{"formula": "Ti2W", "sg": "I4/mmm", "xc": "DFT-r2SCAN", "unit cell volume (6 atoms) [Å³]": 99.59}
{"formula": "L12 PdFe3", "sg": "Pm-3m", "xc": "r²SCAN+rVV10", "unit cell volume [Å³]": 51.53, "number of atoms in the cell": 4}
{"formula": "Mn5Ir", "sg": "C2/m", "xc": "DFT-PBEsol", "remark": "not the ground state", "unit cell volume [Å³]": 133.6, "number of atoms in the cell": 12}
{"formula": "BaAu2Se4", "sg": "I41/a", "xc": "MACE-MPA-0 (machine-learned potential)", "remark": "doubtful: it relaxed to a cell whose proportions differ from the given one's by over 8%", "unit cell volume (Z = 4) [Å³]": 824.8}
{"formula": "KVWBr6", "sg": "P3", "xc": "r²SCAN+U+rVV10", "unit cell volume [Å³]": 290.9, "number of atoms in the cell": 9, "volume per atom [Å³]": 32.32}
{"formula": "Cs6Mn3Cl14", "sg": "P3", "xc": "r²SCAN+U+rVV10", "unit cell volume [Å³]": 804.3, "number of atoms in the cell": 23}
{"formula": "LiPdIn2", "sg": "Fm-3m", "xc": "optB88-vdW", "unit cell volume (Z = 4) [Å³]": 298.1}
{"formula": "TlSe-type thallium indium sulfide", "xc": "DFT-HSE06", "unit cell volume (Z = 4) [Å³]": 424.2}
{"formula": "delafossite AgScO2", "xc": "DFT-HSE06", "unit cell volume (hexagonal axes) [Å³]": 166.2, "number of formula units Z": 3, "volume per atom [Å³]": 13.85}
{"formula": "La2FeHfS6", "sg": "Fm-3m", "xc": "SevenNet-0 (machine-learned potential)", "unit cell volume [Å³]": 819.4, "number of formula units Z": 4}
{"formula": "Ta3S2", "sg": "I4/mmm", "xc": "rVV10", "unit cell volume [Å³]": 181.3, "number of formula units Z": 2, "volume per atom [Å³]": 18.13}
{"formula": "Be2Zn2TeSe3", "sg": "Pm", "xc": "DFT-PBEsol", "unit cell volume [Å³]": 166.7, "number of formula units Z": 1, "volume per atom [Å³]": 20.84}
{"formula": "delta′-niobium(III) nitride", "xc": "MACE-MPA-0 (machine-learned potential)", "unit cell volume (Z = 2) [Å³]": 43.48}
{"formula": "In2Al4O9", "sg": "P-3c1", "xc": "DFT-r2SCAN", "unit cell volume (Z = 2) [Å³]": 294.9, "volume per atom [Å³]": 9.830}
{"formula": "Pd6InSb", "sg": "P-6m2", "xc": "DFT-PBEsol", "unit cell volume [Å³]": 125.6, "number of atoms in the cell": 8}
{"formula": "CdPbP2", "sg": "R3m", "xc": "DFT-PBEsol", "unit cell volume (hexagonal axes) [Å³]": 317.6, "number of formula units Z": 3}